{"compound": "HfPdNiAl", "space_group": "P-3m1", "method": "optPBE-vdW", "cell volume per atom [Å3/atom]": 15.9}
{"compound": "V2Cu", "space_group": "Fmmm", "method": "r²SCAN+SOC", "softest optical mode frequency at q = 0 (negative if unstable) [1/cm]": 128.4}
{"compound": "CaMg2Ga10", "space_group": "Fmmm", "method": "r2SCAN", "plasma frequency ωp [eV]": 6.84, "RMS Fermi velocity [×10⁵ m/s]": 9.54, "ρ0λ product [×10⁻¹⁶ Ω m²]": 10.8, "ħω_p,min [eV]": 6.35, "Drude plasma energy (maximum over directions) [eV]": 7.11, "ρ × λ (best axis) [×10⁻¹⁶ Ω m²]": 10.3}
{"compound": "NaSr2LaS4", "space_group": "P2/m", "method": "r²SCAN+rVV10", "formation energy per atom [eV per atom]": -2.29}
{"compound": "TaNbW2", "space_group": "Imm2", "method": "MACE-MPA-0 (machine-learned potential)", "softest optical mode frequency at q = 0 (negative if unstable) [1/cm]": 140.8}
{"compound": "indium gallium zinc oxide (InGaZnO4)", "space_group": "P2/m", "system": "vacancy–Zn defect pair (V_Ga–Zn_Ga), ordered arrangement of the alloy atoms", "method": "PBE0", "remark": "the host may rearrange around Zn_Ga–v_Ga(-1); the host may rearrange around v_Ga(0); v_Ga can rearrange into a lower defect", "binding energy (positive if bound) for Zn_Ga′ + V_Ga^{×} -> (Zn_Ga-V_Ga)′ [eV]": 0.20}
{"compound": "NbW2", "space_group": "Fmmm", "method": "r2SCAN", "absorption cross section per unit volume of a small sphere in water from 400 to 700 nm [μm²/μm³]": 12, "absorption cross section per unit volume of a small sphere in water from 700 to 1350 nm [μm²/μm³]": 4.0}
{"compound": "Si(100) contacted by CaSi, with segregated Li", "method": "r2SCAN", "interface energy per unit area [J/m2]": 0.37}
{"compound": "BaCaAuAg", "space_group": "Amm2", "method": "PET-OMAD-S (machine-learned potential)", "formation energy per atom [eV per atom]": -0.45}
{"compound": "Rb2AgAsS4", "space_group": "Fddd", "method": "r²SCAN+rVV10", "density-of-states mass of conduction electrons [m_0]": 0.61, "Nc at room temperature [cm^-3]": 1.2e+19, "energy offset of the second conduction band from the first [eV]": 0.64, "effective mass of a hole (m*h) [m_0]": 2.0, "valence band DOS mass [m_0]": 3.3, "Nv at room temperature [cm^-3]": 1.5e+20}
{"compound": "PIO4", "space_group": "C2/c", "method": "r²SCAN with spin–orbit coupling", "spin-orbit-induced spin splitting in the valence band [meV]": 0.00, "VB spin-splitting coefficient α [eV Å]": 0.00, "energy separation of the spin-split conduction bands [meV]": 0.00, "spin-splitting coefficient α for conduction electrons [eV Å]": 0.00}
{"compound": "CsLuO2", "space_group": "P63/mmc", "system": "with the lattice vectors of RbLuO2", "method": "r2SCAN", "softest optical mode frequency at q = 0 (negative if unstable) [1/cm]": 44.18, "relative permittivity εr (electronic contribution, averaged over directions)": 4.082, "mean long-wavelength refractive index": 2.020, "optical birefringence (extraordinary minus ordinary)": -0.058}
{"compound": "cadmium(II) selenide (CdSe)", "space_group": "P63mc", "system": "Cd monovacancy (V_Cd), 2b site at fractional coordinates 1/3, 2/3, 0.25, optimal growth conditions for forming this defect", "method": "r²SCAN+rVV10 with HSE06 band edges", "remark": "further charges may be stable", "formation energy (charge -2, Fermi level at VBM) [eV]": 3.45}
{"compound": "Rb4Lu2MgHfO8", "space_group": "Pmma", "method": "HSE06", "calculated bandgap [eV]": 5.29}
{"compound": "CuIn4AlSe8", "space_group": "P-42m", "system": "Sb-for-Se substitution (Sb_Se) (next to 1 Cu and 2 In), 1 of 16 replaced", "method": "MACE-MPA-0+D3(BJ) (machine-learned potential)", "energy of substitution [eV]": 1.25}
{"compound": "NH4HCO2", "space_group": "Pc", "method": "derived from diffusion Monte Carlo on cohesion (with LDA's fixed nodes) and from the RPA on formation and cohesion (on r²SCAN's orbitals)", "RPA underestimation of the cohesive energy [eV per atom]": 0.21}